crystal; symmetry; method; result
CsRuIrAs2; P42/mmc; DFT (r2SCAN); unit-cell volume (Z = 2) 243.5 Å³
AgMgBO3; P63/mmc; r2SCAN+rVV10; "unit cell volume 124.3 Å³; number of formula units Z 2"
SrSi4O9; P-6c2; SevenNet-0 (machine-learned potential); "unit cell volume (Z = 2) 343.3 Å³; volume per atom 12.26 Å³"
MoGeAs; P3212, no. 153; MACE-MPA-0 (machine-learned potential); "unit cell volume 139.3 Å³; number of atoms in the cell 9"
CdPb2Se3; P-3m1, no. 164; vdW-DF-C09; "unit cell volume (Z = 1) 160.7 Å³; volume per atom 26.79 Å³"
MgUF5; C2/c; r2SCAN+U; "unit cell volume 441.3 Å³; number of atoms in the cell 28; volume per atom 15.76 Å³"
CuInTe2; I-42d; DFT (r2SCAN); "unit-cell volume 485.0 Å³; number of atoms in the cell 16; volume per atom 30.31 Å³"
ordered ZrSe1.5Te0.5; Cm, no. 8; r2SCAN+D3(BJ); "volume of the conventional unit cell 325.0 Å³; number of atoms in the cell 12"
Ba2ScO3I; P4/nmm, no. 129; r2SCAN+rVV10; "volume of the conventional unit cell 297.6 Å³; number of atoms in the cell 14"
rock-salt GeC; Fm-3m; SevenNet-0 (machine-learned potential); "unit cell volume 83.47 Å³; number of atoms in the cell 8; volume per atom 10.43 Å³"
Al2B2P3N; P3m1, no. 156; OFR2; unit cell volume (8 atoms) 106.5 Å³
ordered Ba0.5Sr0.5RuO3; Amm2, no. 38; DFT (PBEsol); "cell volume 250.1 Å³; number of atoms in the cell 20; volume per atom 12.50 Å³"
TaPt6Al; P4/mmm, no. 123; DFT (LDA); "unit cell volume (Z = 1) 118.7 Å³; volume per atom 14.84 Å³"
In4P3Sb; R3m, no. 160; DFT (LDA); "cell volume V (hexagonal axes) 647.4 Å³; number of formula units Z 3"
W2S3Se; P3m1; GFN1-xTB (tight binding); "unit cell volume 104.6 Å³; number of atoms in the cell 6"
HfMo3SSe5Te2; Pm, no. 6; rVV10; "unit cell volume 276.9 Å³; number of formula units Z 1"
Be4IrGa; F-43m, no. 216; SevenNet-0+D3(BJ) (machine-learned potential); "volume of the conventional unit cell 224.5 Å³; number of atoms in the cell 24"
Fe4CoNi3Pt4; Imm2, no. 44; MACE-MPA-0 (machine-learned potential); "unit-cell volume (24 atoms) 314.0 Å³; volume per atom 13.08 Å³"
WTi3C4; R-3m; PET-OMAD-S (machine-learned potential); cell volume V (hexagonal axes, 24 atoms) 238.7 Å³
YCuSTe; P21/c, no. 14; DFT (PBEsol); "unit cell volume 331.9 Å³; number of formula units Z 4"
D022 TaAl3; I4/mmm, no. 139; MACE-MPA-0 (machine-learned potential); "unit-cell volume 122.3 Å³; number of formula units Z 2; volume per atom 15.28 Å³"
Zn4Po3Se; I-42m, no. 121; DFT (r2SCAN); "volume of the unit cell 466.6 Å³; number of formula units Z 2"
tiemannite (HgSe); -; DFT (LDA); "cell volume 225.5 Å³; number of formula units Z 4"
In3C2F; P1, no. 1; DFT (r2SCAN); conventional cell volume (24 atoms) 482.9 Å³
KTlI2; R-3m, no. 166; DFT (r2SCAN); "unit cell volume (hexagonal axes) 533.0 Å³; number of formula units Z 3; volume per atom 44.42 Å³"
Sr3ZrTi2O9; P4/mmm, no. 123; SevenNet-0 (machine-learned potential); unit cell volume (Z = 1) 197.7 Å³
VTlF2; R-3m; CHGNet 0.3.0 (machine-learned potential); cell volume V (hexagonal axes, Z = 3) 255.7 Å³
YRu3B2; P6/mmm, no. 191; r2SCAN+rVV10; "volume of the unit cell 77.88 Å³; number of atoms in the cell 6; volume per atom 12.98 Å³"
ZnIn4P4S; R3m, no. 160; DFT (r2SCAN); "unit cell volume (hexagonal axes) 741.0 Å³; number of atoms in the cell 30; volume per atom 24.70 Å³"
Sn3HgSeTe3; Amm2, no. 38; DFT (PBEsol); "unit-cell volume 476.8 Å³; number of formula units Z 2"
TiO2(B); C2/m, no. 12; DFT (LDA); unit cell volume (24 atoms) 276.3 Å³
Ti4V2Zn3C3; C2/c, no. 15; DFT (r2SCAN); "unit cell volume 622.6 Å³; number of atoms in the cell 48"